First-principles data

We ran GGA-PBEsol on Cu2Pt3Mo in P4/mmm and found that its cell volume V (Z = 1) is 82.75 Å³ and its volume per atom is 13.79 Å³.
When ZnRuBa2N in P4/mmm is calculated with r²SCAN, the cell volume is 126.0 Å³ and the number of atoms in the cell is 5.